compound & symmetry & system & method & energy of formation [eV] \\
\hline
Ca2CuZn2P3 & P63/mmc & neutral Ca vacancy, Ca-rich & r2SCAN & 2.87 \\